Computed values

compound  space group  theory  result
Y2CoOs3  R-3m, no. 166  r²SCAN+SOC  Co orbital moment for magnetization along the c axis 0.113 μ_B; orbital contribution to the Co magnetic moment with spins oriented along the a axis 0.117 μ_B
AgCrF6  P-1, no. 2  r²SCAN+SOC  orbital contribution to the Ag magnetic moment with spins oriented along [1 0.41 0.33] 0.049 μ_B; orbital contribution to the Cr magnetic moment with spins oriented along [1 0.41 0.33] -0.033 μ_B; orbital contribution to the Ag magnetic moment with spins oriented along [−0.25 −0.08 1] 0.075 μ_B; orbital contribution to the Cr magnetic moment with spins oriented along [−0.25 −0.08 1] -0.021 μ_B
CaRh2O6  P-31m, no. 162  r²SCAN+SOC  Rh orbital moment for magnetization along [120] 0.048 μ_B
Nb5Mo4Co  P4/mmm, no. 123  r²SCAN+SOC  Co orbital moment for magnetization along the c axis 0.066 μ_B; orbital contribution to the Co magnetic moment with spins oriented along the a axis 0.065 μ_B
MnBr2Cl2  C2/c, no. 15  r²SCAN+SOC  orbital contribution to the Br magnetic moment with spins oriented along [0.04 0 1] -0.004 μ_B
Fe2NbIn  P4/mmm, no. 123  r²SCAN+SOC  orbital contribution to the Fe magnetic moment with spins oriented along the a axis 0.049 μ_B
WMn2Pd9  P4/mmm, no. 123  r²SCAN+SOC  W orbital moment for magnetization along the c axis -0.036 μ_B; orbital contribution to the W magnetic moment with spins oriented along the a axis -0.020 μ_B
CoPd3  Pmm2  r²SCAN+SOC  orbital moment μL of Co for b-axis magnetisation 0.089 μ_B; Co orbital moment for magnetization along the c axis 0.095 μ_B
Ta3VMn2  P4/mmm, no. 123  r²SCAN+SOC  Mn orbital moment for magnetization along the c axis -0.005 μ_B; orbital contribution to the Mn magnetic moment with spins oriented along the a axis -0.003 μ_B
NiRhPtZn  I-4m2, no. 119  r²SCAN+SOC  Ni orbital moment for magnetization along the c axis 0.076 μ_B
V3Fe5  Im-3m, no. 229  r²SCAN+SOC  orbital contribution to the V magnetic moment with spins oriented along the a axis -0.023 μ_B
NiFeSe2  P-4m2  r²SCAN+SOC  Ni orbital moment for magnetization along the c axis 0.049 μ_B; orbital moment μL of Ni for b-axis magnetisation 0.044 μ_B
cubic Laves phase YCo2  Fd-3m  r²SCAN+SOC  orbital contribution to the Y magnetic moment with spins oriented along the a axis -0.009 μ_B; orbital contribution to the Co magnetic moment with spins oriented along the a axis 0.080 μ_B
FeRhF6  P-31c  r²SCAN+SOC  Rh orbital moment for magnetization along the c axis 0.012 μ_B; Rh orbital moment for magnetization along [1 −1 0] 0.018 μ_B
Sc4Co3Au  P4/mmm, no. 123  r²SCAN+SOC  Au orbital moment for magnetization along the c axis 0.023 μ_B
Mn3CoAs4  P2/m  r²SCAN+SOC  orbital moment μL of Co for b-axis magnetisation 0.052 μ_B
CdMnCr4S8  F-43m, no. 216  r²SCAN+SOC  orbital contribution to the Mn magnetic moment with spins oriented along the a axis 0.003 μ_B; orbital contribution to the Cr magnetic moment with spins oriented along the a axis -0.019 μ_B
MnCo2GaN  P4/mmm, no. 123  r²SCAN+SOC  N orbital moment for magnetization along the c axis 0.004 μ_B; orbital contribution to the Co magnetic moment with spins oriented along the a axis 0.039 μ_B; orbital contribution to the N magnetic moment with spins oriented along the a axis 0.002 μ_B
TiCo4In  F-43m  r²SCAN+SOC  orbital contribution to the Ti magnetic moment with spins oriented along the a axis -0.021 μ_B; orbital contribution to the Co magnetic moment with spins oriented along the a axis 0.080 μ_B
CuNi4S8  F-43m  r²SCAN+SOC  orbital contribution to the Ni magnetic moment with spins oriented along the a axis 0.006 μ_B
MoFe3  Fm-3m, no. 225  r²SCAN+SOC  orbital contribution to the Mo magnetic moment with spins oriented along the a axis 0.005 μ_B
Fr2RbGdCl6  Fm-3m  r²SCAN+SOC  orbital contribution to the Gd magnetic moment with spins oriented along the a axis 0.013 μ_B
copper(I) chromite  R-3m, no. 166  r²SCAN+SOC  orbital contribution to the Cr magnetic moment with spins oriented along the a axis -0.023 μ_B
CrAu4  I4/m  r²SCAN+SOC  Au orbital moment for magnetization along the c axis 0.013 μ_B; orbital contribution to the Au magnetic moment with spins oriented along the a axis 0.006 μ_B